DFT results

- IrSiS in P2$_1$/c: DFT-HSE06 calculated E$_g$ (direct) 1.97 eV, calculated E$_g$^SOC 1.78 eV
- SrLuCuS3 in Cmcm, La on Sr's site, in the growth that favours it most: r2SCAN with HSE06 band edges formation energy at the VBM for charge state +1 -1.06 eV, formation energy at the VBM for charge state 0 1.17 eV
- intermetallic La$_2$Ru$_3$Pt in R$\bar{3}$m, with the lattice vectors of La$_2$Ru$_3$Co: DFT-r2SCAN calculated bandgap 0.00 eV
- vanadium tungsten oxide (VWO$_4$) in Pbcn: DFT-HSE06 highest W on-site moment magnitude within atom-centered spheres 0.46 Bohr magnetons
- Tc3Os in P63/mmc: DFT-r2SCAN calculated bandgap 0.00 eV
- barium trimolybdate (BaMo$_3$O$_{10}$) in P2$_1$/c: DFT-r2SCAN energy above the hull (EAH) 6 meV/atom, cohesive energy of the solid 5.74 eV per atom, density ρ 5.00 g/cc
- YZr$_5$Si$_5$O$_{20}$(PO$_4$) in C222: DFT-r2SCAN electron band mass 8.20 m0
- intermetallic MgZr$_6$Bi in Amm2: DFT-r2SCAN density ρ 7.01 g/cc